First-principles data

Calculations on Fr₃Rb₅H₈ (space group R3̄m) with r²SCAN+rVV10 yield a unit cell volume (hexagonal axes) of 1384 Å³, a number of atoms in the cell of 48 and a volume per atom of 28.83 Å³.
With r²SCAN, we obtain for AlBO₃ (space group C2/c) a unit cell volume of 299.6 Å³ and a number of atoms in the cell of 40.
With r²SCAN, we obtain for BaAg2P2 (space group I4/mmm) a unit cell volume (Z = 2) of 213.8 Å³.
With PBEsol, we obtain for LuBi₂O₄Br (space group P4/mmm) a unit cell volume (Z = 1) of 133.7 Å³.
With PBE, we obtain for InTe-I a unit cell volume of 531.8 Å³ and a number of atoms in the cell of 16.
Calculations on AgIn2AlF6 (space group Fm-3m) with PBEsol yield a unit cell volume (40 atoms) of 604.9 Å³.
With r²SCAN, we obtain for Lu₅Sc₃C₆ (space group P1) a unit cell volume of 207.4 Å³, a number of atoms in the cell of 14 and a volume per atom of 14.82 Å³.
Calculations on Si₂C (space group P3m1) with MEAM (force field) yield a unit cell volume (12 atoms) of 152.4 Å³.
Calculations on RbAu₂Br₇ (space group C2) with r²SCAN+rVV10 yield a unit cell volume of 711.0 Å³, a number of formula units Z of 2 and a volume per atom of 35.55 Å³.
Calculations on MgY₂MnB (space group P4/mmm) with PBEsol yield a unit cell volume (Z = 1) of 102.8 Å³.
Calculations on 4H-CdBr₂ with r²SCAN+D4 yield a unit cell volume of 175.8 Å³ and a number of formula units Z of 2.
With PBE+U, we obtain for O3-NaCoO₂ (space group R3̄m) a unit cell volume (hexagonal axes) of 116.5 Å³, a number of formula units Z of 3 and a volume per atom of 9.709 Å³.
Calculations on Sc2AlN3 (space group P-3m1) with r²SCAN yield a unit cell volume of 62.34 Å³, a number of formula units Z of 1 and a volume per atom of 10.39 Å³.
Calculations on Zr₅SiSb₃ (space group P6₃/mcm) with r²SCAN+rVV10 yield a unit cell volume of 374.0 Å³ and a number of atoms in the cell of 18.
Calculations on Lu₃YO₆ (space group P3m1) with PBEsol yield a unit cell volume (Z = 1) of 126.9 Å³.
With r²SCAN, we obtain for MgWN2 (space group P63/mmc) a unit cell volume (8 atoms) of 77.63 Å³ and a volume per atom of 9.703 Å³.